Calculated properties

Holes in the valence band of silver niobium oxide (AgNb3O8) (#72) was studied in r²SCAN + SOC, where its Seebeck coefficient at 300 K (doping 1e+18 per cm³) equals 722 μV/K, its Seebeck coefficient at 300 K (doping 1e+19 per cm³) equals 524 μV/K, its Seebeck coefficient at 300 K (doping 1e+20 per cm³) equals 327 μV/K and its Seebeck coefficient at 300 K (doping 1e+21 per cm³) equals 144 μV/K.
Holes in GeAs2Se4 (R-3m) was studied in r²SCAN + SOC (remark: The undoped crystal's own electrons and holes change the coefficient by 10 μV/K or more up to 10¹⁸ per cm³ at 600 K and up to 10¹⁹ at 900 K, and the second set's often at heavier doping and lower temperature too. Those values, of which some even have their sign reversed, hang on the gap, and on giving electrons and holes the same relaxation time. r2SCAN usually makes a gap too narrow. HSE06 gives these bands a gap of 0.75 eV), where its Seebeck coefficient at 300 K (doping 1e+18 per cm³) equals 565 μV/K, its Seebeck coefficient at 300 K (doping 1e+19 per cm³) equals 369 μV/K, its Seebeck coefficient at 300 K (doping 1e+20 per cm³) equals 188 μV/K and its Seebeck coefficient at 300 K (doping 1e+21 per cm³) equals 70 μV/K.